DFT results

| Formula | Space group | Method | V(300 K) from PBEsol including phonons [Å^3/atom] |
|---|---|---|---|
| Ba4Mo6O19 | I23 | PBEsol, at 300 K with vibrations | 14.58 |